Simulation summary

orthorhombic cesium manganese bromide (CsMnBr4) (#20) by r2SCAN+U (remark: the magnetic order is undecided) → magnetic moment 0.67 μB/atom
hexagonal Pd-Bi compound PdBi (#194) by r2SCAN meta-GGA → magnetic moment 0.00 μB/atom
orthorhombic zirconium cobalt silicide (ZrCoSi) (#62) by r2SCAN meta-GGA → shear modulus 96 GPa, Young's modulus 241 GPa
tetragonal manganese iron sulfide (Mn5Fe2S8) (#81) by r2SCAN+rVV10 → splitting of the conduction edge between the spins 0.82 eV
cubic potassium auride oxide (K3AuO) (#221) by r2SCAN meta-GGA → density 3.85 g/cm³, cohesive energy 2.59 eV/atom
Li3Co2Si2 (R-3m) by r2SCAN meta-GGA → volume 11.8 Å³/atom
hexagonal platinum aluminum silicide (Pt6Al2Si) (#189) by r2SCAN meta-GGA → formation energy -0.75 eV/atom
W2B7 (P-3m1) by r2SCAN meta-GGA → volume 8.5 Å³/atom
zinc-blende aluminium phosphide (#216), uniaxial ε_[001] = +2.4%, ε⊥ = 0 by DFT (PBEsol) → electron effective mass 0.33 m_e
Ni3Si (Pm-3m) by AM05 → volume 10.3 Å³/atom
BiSbTe3, sheet, +1.6% biaxial strain in its plane by DFT (PBEsol) → lowest optical phonon at the zone centre (negative if imaginary) 42.49 cm⁻¹
rhombohedral Ca7Mg5O24Te4 (#146) by r2SCAN meta-GGA → volume 11.7 Å³/atom
beta-elemental tin (#141) by WC (remark: without LO-TO splitting) → highest zone-center phonon 137 cm-1 [expt.: highest zone-centre phonon = 132.5 cm⁻¹ (β-Sn, Γ5 mode, neutron scattering)]
cubic Laves phase Rh2Sr by r2SCAN meta-GGA → volume 19.0 Å³/atom
Nowotny–Juza AsLiMg by PBEsol+D3 → volume 19.2 Å³/atom
tetragonal cesium nickel fluoride (CsNiF4) (#127) by r2SCAN+U → volume 15.8 Å³/atom